Calculated properties

Crystal; Symmetry; Case; Functional; Computed photodiode band gap [eV]
La3YO6; Ia-3; wavelength: 193, thickness: 2000, diameter: 80, bias: 5, gap: HSE06, bands: semilocal; HSE06, with r²SCAN's spin-orbit correction; 4.54
BaCaTe4; P4/nbm; -; HSE06, with r²SCAN's spin-orbit correction; 0.82